Ge2 La1 Ru2 in I4/mmm was studied in r2SCAN+SOC, where its density of states within about 0.2 eV of the Fermi energy equals 0.410 states/eV per atom.

Within DFT-HSE06, a F atom occupying a N site (F_N) in a-Hf2Si2N2O5 (site average at EF = Ev, μ values from the F2 and N2 molecules) (remark: this method failed its lab check in oxides; a learned potential made the glass) is found to have a formation energy of the +2 charge state of -6.55 eV, a formation energy of the +1 charge state of -3.55 eV and a formation energy of the 0 charge state of -1.11 eV.

Within r2SCAN with HSE06 band edges, the interface between MgRh and Ge(111) (remark: this method failed its lab check) is found to have an n-type barrier height of 0.68 eV and a p-type barrier height of -0.03 eV.

Within DFT-r2SCAN, Sb1 Ti1 Zr1 in P4/nmm is found to have a DOS at the Fermi level (SOC included) of 0.56 per eV per atom.